Calculated properties

* MgSn3Se4 (R-3m): r2SCAN+rVV10 hull distance 73 meV atom⁻¹, crystal binding energy relative to isolated atoms 3.53 eV per atom, density of states at the Fermi energy 0.014 per eV per atom, bare Sommerfeld coefficient 0.24 mJ/(mol K²), crystal density 5.69 g cm⁻³, formation energy E_f calculated with spin–orbit coupling (SOC) -0.645 eV per atom
* Fe3Pd2Pt (Cmmm): DFT (r2SCAN) hull distance 9 meV atom⁻¹, crystal binding energy relative to isolated atoms 4.84 eV per atom, density of states at the Fermi energy 0.60 per eV per atom, bare Sommerfeld coefficient 8.52 mJ/(mol K²), crystal density 11.57 g cm⁻³, formation energy E_f calculated with spin–orbit coupling (SOC) -0.192 eV per atom
* La8PdSn2 (C2/m): DFT (r2SCAN) hull distance 44 meV atom⁻¹, crystal binding energy relative to isolated atoms 4.35 eV per atom, density of states at the Fermi energy 0.92 per eV per atom, bare Sommerfeld coefficient 23.9 mJ/(mol K²), crystal density 6.72 g cm⁻³, formation energy E_f calculated with spin–orbit coupling (SOC) -0.523 eV per atom
* MnAl2Ge (Cmcm), (001) surface, 7.9 Å film: PBEsol+DMFT Sommerfeld constant 9.772 mJ/(mol K²)
* Hf3N2 (R-3c): DFT (r2SCAN) hull distance 54 meV atom⁻¹, crystal binding energy relative to isolated atoms 7.29 eV per atom, density of states at the Fermi energy 0.31 per eV per atom, bare Sommerfeld coefficient 3.65 mJ/(mol K²), crystal density 13.53 g cm⁻³, formation energy E_f calculated with spin–orbit coupling (SOC) -1.555 eV per atom
* Mg3Rh4Ge (I4/mmm): DFT (r2SCAN) hull distance 0.0 meV atom⁻¹, crystal binding energy relative to isolated atoms 4.47 eV per atom, density of states at the Fermi energy 0.31 per eV per atom, bare Sommerfeld coefficient 5.92 mJ/(mol K²), crystal density 8.12 g cm⁻³
* SnNi2SeS2 (C2/m): PBEsol+DMFT Sommerfeld constant 17.910 mJ/(mol K²)
* BaSiO3 (P212121): DFT (r2SCAN) 50 K vibrational entropy 13.5 J/(mol K), 100 K vibrational entropy 38.0 J/(mol K), 200 K vibrational entropy 78.5 J/(mol K), 298 K vibrational entropy 110.5 J/(mol K), 600 K vibrational entropy 181.0 J/(mol K), 1000 K vibrational entropy 240.0 J/(mol K); vs measured: standard entropy = 109.6 J/(mol K) (298 K)